First-principles data

We ran r2SCAN with HSE06 band edges on Al on Zr's site in orthorhombic CaZrO3 (Pnma) (remark: further charges may be stable) and found that its emission width at 300 K (electron capture at charge 0) is 0.72 eV.

When Co3MgZn2 (No. 189) is calculated with r²SCAN, the energy of formation is 0.10 eV per atom.

We ran r²SCAN on Hf5Sc (No. 8) and found that its calculated band gap is 0.00 eV.

When HfPd12Y3 (No. 123) is calculated with r²SCAN, the states at the Fermi level is 0.25 per eV per atom.